Computed values

eskolaite (Cr2O3) | LDA | frequency of the highest optical mode at Γ with LO–TO splitting 691 cm⁻¹
K3SbS4 (space group Cmc21) | PBE | frequency of the highest optical mode at Γ with LO–TO splitting 371 cm⁻¹